SrNi(CN)4·5H2O in C2/m was studied in r2SCAN+rVV10, where its average QTAIM charge of Sr equals 1.71 e, its average QTAIM charge of Ni equals 0.77 e, its average QTAIM charge of C equals 0.85 e, its average QTAIM charge of O equals -1.24 e, its average QTAIM charge of N equals -1.46 e and its average QTAIM charge of H equals 0.62 e.
Within r2SCAN+rVV10, Nd3MnBi5 in P6_3/mcm is found to have an average QTAIM charge of Nd of 1.43 e, an average QTAIM charge of Mn of 0.66 e and an average QTAIM charge of Bi of -0.99 e.
Within DFT-r2SCAN, CaPt6Ga12 in R-3m is found to have an average QTAIM charge of Ca of 1.43 e, an average QTAIM charge of Pt of -1.16 e and an average QTAIM charge of Ga of 0.46 e.
Within DFT-r2SCAN, BiTiNbO6 in P-31c is found to have an average QTAIM charge of Bi of 2.12 e, an average QTAIM charge of Ti of 2.34 e, an average QTAIM charge of Nb of 2.86 e and an average QTAIM charge of O of -1.22 e.
Within DFT-r2SCAN, HfIr in Cmcm is found to have an average QTAIM charge of Hf of 1.80 e and an average QTAIM charge of Ir of -1.80 e.
Within DFT-r2SCAN, YbRhIn2 in Cmcm is found to have an average QTAIM charge of Yb of 1.37 e, an average QTAIM charge of Rh of -1.28 e and an average QTAIM charge of In of -0.05 e.
Y2IrSn in P4/mmm was studied in DFT-r2SCAN, where its average QTAIM charge of Y equals 1.60 e, its average QTAIM charge of Ir equals -1.99 e and its average QTAIM charge of Sn equals -1.21 e.
BaLaCuCoO5 in P4mm was studied in r2SCAN+U, where its average QTAIM charge of Ba equals 1.59 e, its average QTAIM charge of La equals 2.13 e, its average QTAIM charge of Cu equals 1.10 e, its average QTAIM charge of Co equals 1.57 e and its average QTAIM charge of O equals -1.28 e.
C18H16FeNO3Re in P-1 was studied in r2SCAN+rVV10, where its average QTAIM charge of N equals -1.35 e, its average QTAIM charge of Re equals 2.72 e, its average QTAIM charge of Fe equals 0.83 e and its average QTAIM charge of O equals -0.87 e.
CuInTeO6 in P42nm was studied in DFT-r2SCAN, where its average QTAIM charge of Cu equals 1.53 e, its average QTAIM charge of In equals 2.06 e, its average QTAIM charge of Te equals 3.43 e and its average QTAIM charge of O equals -1.17 e.
Within DFT-r2SCAN, MgIr2In4 in R-3m is found to have an average QTAIM charge of Mg of 1.46 e, an average QTAIM charge of Ir of -1.68 e and an average QTAIM charge of In of 0.48 e.
Hf5Sn2C3 in R-3m was studied in DFT-r2SCAN, where its average QTAIM charge of Hf equals 1.73 e, its average QTAIM charge of Sn equals -0.99 e and its average QTAIM charge of C equals -2.22 e.
Co(C2H8N2)(C2O4) in P-1 was studied in r2SCAN+rVV10, where its average QTAIM charge of N equals -1.14 e, its average QTAIM charge of H equals 0.23 e, its average QTAIM charge of Co equals 1.37 e, its average QTAIM charge of C equals 1.03 e and its average QTAIM charge of O equals -1.25 e.
Within DFT-r2SCAN, Na2HP3O9 in P-1 is found to have an average QTAIM charge of Na of 0.90 e, an average QTAIM charge of H of 0.69 e, an average QTAIM charge of P of 3.86 e and an average QTAIM charge of O of -1.56 e.
Zr3GeCN in P-3m1 was studied in DFT-r2SCAN, where its average QTAIM charge of Zr equals 1.75 e, its average QTAIM charge of Ge equals -1.18 e, its average QTAIM charge of C equals -2.09 e and its average QTAIM charge of N equals -1.96 e.
Sr2CeMnO6 in P21/c was studied in r2SCAN+U, where its average QTAIM charge of Sr equals 1.62 e, its average QTAIM charge of Ce equals 2.30 e, its average QTAIM charge of Mn equals 2.02 e and its average QTAIM charge of O equals -1.26 e.
VSe2F5 in P-1 was studied in r2SCAN+U+rVV10, where its average QTAIM charge of V equals 2.44 e, its average QTAIM charge of Se equals 0.43 e and its average QTAIM charge of F equals -0.66 e.
Within r2SCAN+rVV10, Y8AuGe3Te4 in R-3m is found to have an average QTAIM charge of Y of 1.73 e, an average QTAIM charge of Au of -1.82 e, an average QTAIM charge of Ge of -2.11 e and an average QTAIM charge of Te of -1.42 e.
Mn5Te8 in P-3m1 was studied in r2SCAN+rVV10, where its average QTAIM charge of Mn equals 0.91 e and its average QTAIM charge of Te equals -0.57 e.
Within r2SCAN+rVV10, La6Sb3Se2S in C2/m is found to have an average QTAIM charge of La of 1.58 e, an average QTAIM charge of Sb of -1.67 e, an average QTAIM charge of Se of -1.46 e and an average QTAIM charge of S of -1.54 e.
YAgZn10 in Pmmm was studied in DFT-r2SCAN, where its average QTAIM charge of Y equals 1.63 e, its average QTAIM charge of Ag equals -0.05 e and its average QTAIM charge of Zn equals -0.16 e.
Within r2SCAN+rVV10, CsKTiSeS2 in C2/m is found to have an average QTAIM charge of Cs of 0.81 e, an average QTAIM charge of K of 0.83 e, an average QTAIM charge of Ti of 1.76 e, an average QTAIM charge of Se of -1.12 e and an average QTAIM charge of S of -1.14 e.
Within DFT-r2SCAN, La5NiZn2 in Pbam is found to have an average QTAIM charge of La of 0.95 e, an average QTAIM charge of Ni of -1.76 e and an average QTAIM charge of Zn of -1.49 e.
Within DFT-r2SCAN, BaCaLaBiO6 in P-1 is found to have an average QTAIM charge of Ba of 1.57 e, an average QTAIM charge of Ca of 1.62 e, an average QTAIM charge of La of 2.12 e, an average QTAIM charge of Bi of 2.57 e and an average QTAIM charge of O of -1.31 e.